Calculated properties

Crystal; Symmetry; Method; Remark; Result
Cs4TeS5; Pmn2_1; r2SCAN+rVV10; -; total spin moment 0.00 μB per formula unit
GdBaNa2F8; I-4m2; DFT-r2SCAN; -; magnetic moment per formula unit 6.0 μB
Sc2Cu2SrBa3O6Te2; P4mm; r2SCAN+rVV10; -; magnetic moment 0.00 μB per formula unit
Sc2Mn3Rh; Cmcm; DFT-r2SCAN; -; magnetic moment 0.00 μB per formula unit
beta1-Mg3Nd; -; r2SCAN+rVV10; 4f moments left out; total magnetic moment 0.00 μB per formula unit
lead tetrafluoride; I4/mmm; DFT-r2SCAN; -; total magnetic moment 0.00 μB per formula unit
Cs3RbO4; Pmm2; r2SCAN+rVV10; -; total spin moment 0.00 μB per formula unit
Al2SeO6; P42/mnm; DFT-HSE06; -; net magnetic moment 0.00 μB/formula unit
Y5CuTe4; I4/m; DFT-r2SCAN; -; magnetic moment 0.00 μB per formula unit
Heusler Co2MnGa; Fm-3m; rMGGAC; -; net moment 4.55 μB/formula unit
Cu2CaO4; Cmmm; DFT-r2SCAN; -; net magnetic moment 0.00 μB/formula unit
MnAu; Pm-3m; DFT-PBEsol; not the ground state; magnetic moment 4.02 μB/formula unit